Simulation summary

CoHf$_{6}$Si$_{2}$ (P$\bar{6}$2m, no. 189) / r²SCAN / states at the Fermi level: 0.84 per eV per atom